DFT results

formula  space group  case  method  remark  result
CaSn3Se4  Cmmm  119Sn Mössbauer spectrum  r²SCAN+rVV10  -  mean isomer shift δ with respect to CaSnO3 or SnO2 3.81 mm/s
SrCaPCl  P3m1  -  MS2  -  formation enthalpy -1.79 eV per atom
Cs3Bi2V2O8(AsO4)  C2/c  (010) surface  DFT (PBEsol)  -  surface ionisation energy 4.98 eV
ZrIrPd2  P4/mmm  -  r2SCAN meta-GGA  -  density of states at the Fermi energy including spin-orbit interaction 0.72 per eV per atom
Ti3WRu3Co  P4mm  -  TM  -  density of states N(E) averaged over approximately E_F ± 0.2 eV 0.441 states/eV per atom; spin polarization near the Fermi level 4.23 %; largest atomic spin magnetic moment 1.500 μB
Co2ScSnO6  R3  -  HSE06 hybrid DFT  -  largest absolute integrated magnetization in any Co atomic sphere 2.58 μB
rhombohedral CuRhO2(10-14) grown on cubic BAs(110)  -  -  r²SCAN+rVV10  -  shortest interatomic distance across the interface 1.37 Å
CaAg2  Imma  -  r2SCAN meta-GGA  -  modulus of rigidity 17 GPa; Young's modulus of elasticity 47 GPa
LiMn(CO3)2  P-1  -  r²SCAN+U  -  formation energy relative to the convex hull 0.0 meV/atom; calculated density 3.25 g/cm^3
ZrNb(PO4)3  R3c  -  r2SCAN meta-GGA  -  Zr RMS displacement per axis at 0 K 0.034 Å; Nb RMS displacement per axis at 0 K 0.032 Å; P RMS displacement per axis at 0 K 0.040 Å; O RMS displacement per axis at 0 K 0.064 Å
MgZrBi  P4/nmm  -  r2SCAN meta-GGA  -  electrical resistivity along the a axis at 300 K 12 uOhm cm; electrical resistivity along the c axis at 300 K 340 uOhm cm
Cs3Sn2Cl7  I4/mmm  -  r²SCAN+rVV10  -  Cs 5p orbital occupancy per atom 6.0; centre of gravity of the occupied Cs 5p states with respect to the top of the valence band -9.06 eV; Sn 5s orbital occupancy per atom 1.9; centre of gravity of the occupied Sn 5s states with respect to the top of the valence band -5.82 eV; Sn 5p orbital occupancy per atom 1.4; Cl 3p orbital occupancy per atom 5.6
Ga4P2AsSb  P3m1  -  r2SCAN meta-GGA  -  lowest Γ-point phonon frequency excluding acoustic modes (imaginary reported as negative) 44.95 cm^-1
Cu3Au-type NbIr3(110) grown on half-Heusler YNiSb(110)  -  -  r²SCAN+rVV10  this method failed a lab check: work of separation  ideal work of separation 3.49 J/m²
ThMn12-type YFe12  -  -  r2SCAN meta-GGA  -  Fermi-level density of states 0.63 per eV per atom
CaZrIr2Al  I-4m2  -  r2SCAN meta-GGA  -  Zr NQCC (absolute value) 22.9 MHz; max. NQR freq. (Zr) 6.87 MHz; principal EFG component V_zz at the Al site 0.88 ×10²¹ V/m²; η_Q(Al) 0.00; Al NQCC (absolute value) 3.12 MHz; max. NQR freq. (Al) 0.935 MHz
Bi2HfS5  Cmcm  -  r²SCAN+rVV10 shifted to the HSE06 gap  -  theoretical optical absorption onset relative to E_g 0.12 eV; photon energy hν at the 10 per micron onset of direct absorption 2.43 eV; direct-transition absorption coefficient α(589 nm) 0.00 per μm; ideal solar cell efficiency for a 0.5 μm thick absorber with direct absorption only 17.2 %
amorphous-SiO2/mostly crystalline HfO2 interface with an oxide layer of Lu and P in a 50:50 ratio  -  -  r2SCAN meta-GGA  a learned potential made the glass  Vth change -0.295 V; added thickness 3.153 Å; E_form per cation w.r.t. crystalline oxide -0.508 eV
ordered Ba0.5Sr0.5Cu  P4/mmm  -  DFT (PBEsol)  -  volume 26.6 Å³/atom
K3Ag2HP4O14  P-1  -  r2SCAN meta-GGA  -  shortest H–O bond length 1.20 Å; shortest P–O bond length 1.50 Å; shortest Ag–O bond length 2.13 Å; shortest K–O bond length 2.73 Å
Sn2PtSe6  R-3  sheet, 2 layers  r²SCAN+rVV10  -  CBM depth below vacuum 4.77 eV
YScZnAg  P4mm  -  SCAN+rVV10  doubtful: it includes the strain energy of another functional's geometry  formation enthalpy -0.43 eV per atom
Cs2NaBiCl6  R-3  -  r²SCAN+rVV10  -  principal EFG component V_zz at the Cl site 8.74 ×10²¹ V/m²; η_Q(Cl) 0.01; Cl NQCC (absolute value) 17.3 MHz; max. NQR freq. (Cl) 8.64 MHz
NpHBr6  C2/m  -  r²SCAN+rVV10 shifted to the HSE06 gap  -  theoretical optical absorption onset relative to E_g 0.07 eV; direct-transition absorption coefficient α(589 nm) 4.6 per μm; ideal solar cell efficiency for a 0.5 μm thick absorber with direct absorption only 26.4 %